Computed values

Tb2GeB2O8 (Pbcn) / r2SCAN meta-GGA / average on-site force constant of Tb: 227 N/m / average on-site force constant of Ge: 617 N/m / average on-site force constant of B: 485 N/m / average on-site force constant of O: 315 N/m
Cr3GaHfSe8 (#160) / r2SCAN meta-GGA / average on-site force constant of Ga: 132 N/m / average on-site force constant of Cr: 159 N/m / average on-site force constant of Hf: 196 N/m / average on-site force constant of Se: 130 N/m
SrGa2Se4 (strontium selenogallate) (#66) / r2SCAN+rVV10 / average on-site force constant of Sr: 57 N/m / average on-site force constant of Ga: 162 N/m / average on-site force constant of Se: 118 N/m
Cr(BF4)2 (C2/c) / r2SCAN+U / average on-site force constant of Cr: 196 N/m / average on-site force constant of B: 589 N/m / average on-site force constant of F: 231 N/m
SnYZn (#194) / r2SCAN meta-GGA / average on-site force constant of Y: 98 N/m / average on-site force constant of Zn: 92 N/m / average on-site force constant of Sn: 121 N/m
BaIrO6Te (#149) / r2SCAN meta-GGA / average on-site force constant of Ba: 82 N/m / average on-site force constant of Ir: 634 N/m / average on-site force constant of Te: 635 N/m / average on-site force constant of O: 219 N/m
PtSn4 (#68) / r2SCAN meta-GGA / average on-site force constant of Pt: 120 N/m / average on-site force constant of Sn: 84 N/m
ilmenite-type manganese metagermanate (#148) / r2SCAN+U / average on-site force constant of Mn: 143 N/m / average on-site force constant of Ge: 424 N/m / average on-site force constant of O: 237 N/m
As2HgK4 (#166) / r2SCAN+rVV10 / average on-site force constant of K: 25 N/m / average on-site force constant of Hg: 107 N/m / average on-site force constant of As: 80 N/m
K2BiF5 (potassium pentafluorobismuthate(III)) (#62) / r2SCAN meta-GGA / average on-site force constant of K: 44 N/m / average on-site force constant of Bi: 247 N/m / average on-site force constant of F: 68 N/m
full-Heusler Co2FeGe / r2SCAN meta-GGA / average on-site force constant of Co: 169 N/m / average on-site force constant of Fe: 170 N/m / average on-site force constant of Ge: 170 N/m
olivine-type Mg2S4Sn / r2SCAN meta-GGA / average on-site force constant of Mg: 73 N/m / average on-site force constant of Sn: 254 N/m / average on-site force constant of S: 125 N/m
K2BiScTe4 (P2/m) / r2SCAN+rVV10 / average on-site force constant of K: 30 N/m / average on-site force constant of Bi: 80 N/m / average on-site force constant of Sc: 79 N/m / average on-site force constant of Te: 72 N/m
F2OSn2 (#12) / r2SCAN+rVV10 / average on-site force constant of Sn: 173 N/m / average on-site force constant of O: 189 N/m / average on-site force constant of F: 59 N/m
SmCrO4 (samarium chromate(V)) (#98) / r2SCAN+U / average on-site force constant of Sm: 206 N/m / average on-site force constant of Cr: 729 N/m / average on-site force constant of O: 226 N/m
GaNb3O24P6 (#146) / r2SCAN meta-GGA / average on-site force constant of Ga: 274 N/m / average on-site force constant of Nb: 574 N/m / average on-site force constant of P: 999 N/m / average on-site force constant of O: 365 N/m
CaB6 (calcium boride) (#221) / r2SCAN meta-GGA / average on-site force constant of Ca: 40 N/m / average on-site force constant of B: 374 N/m
LaPd3S4 (#223) / r2SCAN meta-GGA / average on-site force constant of La: 109 N/m / average on-site force constant of Pd: 133 N/m / average on-site force constant of S: 145 N/m
PrCoSi (P4/nmm) / r2SCAN+rVV10 / average on-site force constant of Pr: 124 N/m / average on-site force constant of Co: 163 N/m / average on-site force constant of Si: 168 N/m
CdO2Zn (#156) / r2SCAN meta-GGA / average on-site force constant of Cd: 171 N/m / average on-site force constant of Zn: 144 N/m / average on-site force constant of O: 174 N/m
MgSe2Zn (#115) / r2SCAN+rVV10 / average on-site force constant of Mg: 106 N/m / average on-site force constant of Zn: 94 N/m / average on-site force constant of Se: 127 N/m
AuBa (#62) / r2SCAN meta-GGA / average on-site force constant of Ba: 47 N/m / average on-site force constant of Au: 33 N/m
Ag3S4Sb (#121) / r2SCAN meta-GGA / average on-site force constant of Ag: 42 N/m / average on-site force constant of Sb: 249 N/m / average on-site force constant of S: 114 N/m
scheelite-type yttrium vanadate (#88) / r2SCAN meta-GGA / average on-site force constant of Y: 190 N/m / average on-site force constant of V: 725 N/m / average on-site force constant of O: 234 N/m
H6MnO16S4 (#14) / r2SCAN+U+rVV10 / average on-site force constant of Mn: 141 N/m / average on-site force constant of H: 201 N/m / average on-site force constant of S: 1287 N/m / average on-site force constant of O: 429 N/m
Ag5O4PTe (#129) / r2SCAN meta-GGA / average on-site force constant of Ag: 61 N/m / average on-site force constant of P: 885 N/m / average on-site force constant of O: 290 N/m / average on-site force constant of Te: 112 N/m
Y2TeO6 (P212121) / r2SCAN meta-GGA / average on-site force constant of Y: 223 N/m / average on-site force constant of Te: 773 N/m / average on-site force constant of O: 222 N/m
IrBr3 (iridium tribromide) (#12) / r2SCAN+rVV10 / average on-site force constant of Ir: 316 N/m / average on-site force constant of Br: 121 N/m
Y3NS3 (Pnma) / r2SCAN meta-GGA / average on-site force constant of Y: 158 N/m / average on-site force constant of N: 193 N/m / average on-site force constant of S: 106 N/m
TeO3 (tellurium(VI) oxide) (#62) / r2SCAN meta-GGA / average on-site force constant of Te: 682 N/m / average on-site force constant of O: 253 N/m
Zn5Te4Se (P3m1) / r2SCAN+rVV10 / average on-site force constant of Zn: 91 N/m / average on-site force constant of Te: 131 N/m / average on-site force constant of Se: 109 N/m
BiO7Y3 (#63) / r2SCAN meta-GGA / average on-site force constant of Y: 197 N/m / average on-site force constant of Bi: 525 N/m / average on-site force constant of O: 175 N/m